First-principles data

| Crystal | Symmetry | Theory | Result |
|---|---|---|---|
| CdIn2SiAs4 | I-42m | WC | unit cell volume (Z = 2) 413.9 Å³; volume per atom 25.87 Å³ |
| ScMn2P2 | I4/mmm | optPBE-vdW | unit cell volume 135.3 Å³; number of atoms in the cell 10 |
| Hf3MoN6 | Ia-3 | r²SCANh | unit cell volume 968.8 Å³; number of atoms in the cell 80 |
| MgY2Cu2 | P4/mbm | r²SCAN+D3(BJ) | unit cell volume (10 atoms) 210.8 Å³; volume per atom 21.08 Å³ |